DFT results

According to HSE06 hybrid DFT, Ca2MgGeN (P4/mmm) has a bulk modulus K of 66 GPa.
According to r2SCAN meta-GGA, TbCuAs2 (P4/nmm) has a resistivity–mean free path product along the worst axis of 294 ×10⁻¹⁶ Ω m².
According to r2SCAN meta-GGA, Sr2Pt2O7 (Fd-3m) has a main component Vzz of the EFG tensor at Sr of -13.7 ×10²¹ V/m², an asymmetry parameter of the electric field gradient at Sr of 0.10, a magnitude of the Sr quadrupole coupling constant of 101 MHz and a frequency of the uppermost Sr NQR line of 16.9 MHz.
At the r²SCAN with HSE06 band edges level, an O monovacancy (V_O) in cubic pyrochlore yttrium pyrogermanate (48f site at (0.42, 0.12, 0.12)) (remark: further charges may be stable) shows a full width at half maximum of the emission band at 300 K for hole capture at charge 0 of 0.72 eV.
According to HSE06 hybrid DFT, zircon-type ScVO4 (I41/amd) (-1.5% biaxial strain in the (110) plane) has an out-of-plane strain normal to (110) of 1.806 %.
According to r²SCAN+SOC, electrons in Cs2LiScI6 (P-3m1) has a maximum PF/τ at 300 K of 6.2 ×10¹⁰ W/(m K² s), a maximum PF/τ at 600 K of 9.6 ×10¹⁰ W/(m K² s) and a maximum PF/τ at 900 K of 9.8 ×10¹⁰ W/(m K² s).
According to HSE06 hybrid DFT, NaLi2CrF6 (R3) has a highest Cr on-site moment magnitude within atom-centered spheres of 2.43 μ_B.
At the r²SCAN+rVV10 level, Hg2Sb3Br (C2/c) shows a VBM-referenced center of mass of the occupied Br 4p partial DOS of -1.93 eV.
According to r²SCAN+U, HoCu3Fe4O12 (Im-3) has a minimum Cu–O interatomic distance of 1.86 Å, a minimum Fe–O interatomic distance of 1.99 Å and a minimum Ho–O interatomic distance of 2.57 Å.
At the r2SCAN meta-GGA level, Ba3YB24 (P4/mmm) shows a bare plasma frequency ωpl of 2.71 eV, a √⟨v_F²⟩ of 7.79 ×10⁵ m/s, a product of electrical resistivity ρ and carrier mean free path λ of 53.6 ×10⁻¹⁶ Ω m², a lowest plasma frequency ωp of 1.57 eV, a highest plasma frequency ωp in any direction of 3.12 eV and a resistivity × MFP along the best axis of 41.2 ×10⁻¹⁶ Ω m².
According to HSE06 hybrid DFT, ordered In0.4Ga0.6As0.2P0.8 (R3m) has a calculated Eg^dir of 1.065 eV.
According to DFT (PBEsol), RbCsAgAu3P2 (Cm) (remark: doubtful) has a total (electronic + ionic) dielectric constant of 15.6.
According to r²SCAN+rVV10, Rb2LiCmCl6 (Fm-3m) has an energy above the ground-state hull of 33 meV/atom, a cohesive energy (E_coh) of 3.94 eV atom⁻¹, a mass density of 3.80 g/cm3, a net magnetic moment of 7 μB per formula unit and a ΔEf with SOC of -2.405 eV atom⁻¹.
According to r2SCAN meta-GGA, EuPt2Si2 (I4/mmm) has a main component Vzz of the EFG tensor at Eu of -3.87 ×10²¹ V/m², an asymmetry parameter of the electric field gradient at Eu of 0.00, a magnitude of the Eu quadrupole coupling constant of 84.6 MHz, a frequency of the uppermost Eu NQR line of 25.4 MHz, a main component Vzz of the EFG tensor at Si of 1.11 ×10²¹ V/m² and an asymmetry parameter of the electric field gradient at Si of 0.00.
According to r2SCAN meta-GGA, Na2CuGaF7 (C2/c) has a VB1–VB2 splitting in the spin channel of the VBM of 0.09 eV.
At the r²SCAN+rVV10 level, orthorhombic FeP2(010) with a cubic GaAs(110) overlayer, fit 2 shows a work of separation (WoS) of 1.08 J m-2, a minimum distance across the interface d_min of 2.28 Å and a potential step due to the interface dipole of -0.689 eV.